| formula | symmetry | system | theory | phonon frequency at 50% of cumulative κ_lat (grain size 100 nm) [cm^-1] | phonon frequency at 90% of cumulative κ_lat (grain size 100 nm) [cm^-1] |
|---|---|---|---|---|---|
| CdIn2S4 | Fd-3m | at 600 K | r²SCAN | 43 | 128 |